DFT results

Within r²SCAN+rVV10, LaPb3 (100) on top of Cs2S3 (010) is found to have a shortest distance across of 2.85 Å and an interface dipole of 1.92 eV. Within r²SCAN+rVV10, Na5BiSe4 [Immm] is found to have a nearest neighbours (Na–Se) of 2.78 Å and a nearest neighbours (Bi–Se) of 2.99 Å. Sc6Te2S [C2/m] was studied in r2SCAN, where its states at the Fermi level equals 0.71 per eV per atom. The (100) surface of Cd2Hg2ZnSe5 [I-4m2] (4.2 Å film) was studied in HISS, where its surface ionization energy equals 6.2 eV. Within r2SCAN, CaYC4 [Cmmm] is found to have a lowest optical phonon at the zone centre (negative if imaginary) of 101.9 cm⁻¹. hexagonal barium dibromide (at 300 K) was studied in r²SCAN+rVV10, where its frequency below which heat is carried in 100 nm grains (50%) equals 43 cm-1 and its frequency below which heat is carried in 100 nm grains (90%) equals 112 cm-1. Within r2SCAN, enargite Cu3AsS4 is found to have a mean phonon frequency (Cu) of 121 cm-1, a mean phonon frequency (As) of 196 cm-1 and a mean phonon frequency (S) of 259 cm-1. CuAg9 [Pmmm] was studied in r2SCAN, where its nearest neighbours (Ag–Ag) equals 2.70 Å and its nearest neighbours (Cu–Ag) equals 2.78 Å.